Computed values

formula, symmetry, measured, functional, result
AlCoRu, No. 63, -, PBEsol+DMFT, electronic specific-heat coefficient γ 43.56 mJ/(mol K²)
ZnSnAs2 (zinc tin arsenide), No. 160, ZnSnAs2 (I-42d): heat capacity 96.4 J/(mol K), r²SCAN+rVV10, constant-volume heat capacity at 50 K 34.4 J/(mol K); constant-volume heat capacity at 100 K 66.0 J/(mol K); constant-volume heat capacity at 200 K 88.4 J/(mol K); constant-volume heat capacity at 298 K 94.4 J/(mol K); constant-volume heat capacity at 600 K 98.4 J/(mol K); constant-volume heat capacity at 1000 K 99.2 J/(mol K)